Ni2B in I4/mcm / r²SCAN / work of adhesion to MgO(001) (r2SCAN) 0.80 J m⁻² / wetting ratio on MgO(001) (r2SCAN) 0.15